| compound | symmetry | system | method | result |
|---|---|---|---|---|
| tetragonal InGaAs2(112) [zincblende (110)] on a tetragonal Bi2O2Se(103) substrate | - | - | r2SCAN+rVV10 | interfacial work of separation 0.86 J/m2; shortest distance across the interface 1.90 Å; interfacial dipole 0.33 eV |
| NpNbO4 | C2/c | - | r2SCAN | mh* (9° from a) 7.0 m₀; hole mass 9° off the ab-plane normal 14 m₀ |
| hexagonal HfNiP | P-6m2 | +2.4% biaxial strain in the (0001) plane, other dimensions held | PET-OMAD-S (machine-learned potential) | lowest zone-center optical phonon frequency (negative if imaginary) 127.3 cm-1 |
| rhombohedral Bi3ScO6 | R-3 | - | r2SCAN | calculated density 7.95 g/cm3; energy relative to competing phases 58 meV atom⁻¹; cohesive energy (E_coh) 4.64 eV/atom |